Calculated properties

Crystal	Symmetry	Theory	Electron density-of-states effective mass [mₑ]	Effective density of states at the conduction band edge at 300 K [cm⁻³]	Energy separation to the next conduction band of the same spin [eV]	Effective mass (holes) [mₑ]	Density-of-states mass md* for holes [mₑ]	Effective valence band density of states (300 K) [cm⁻³]
NaPdPtO4	Imma	r2SCAN	2.1	7.7e+19	0.00	3.4	6.0	3.7e+20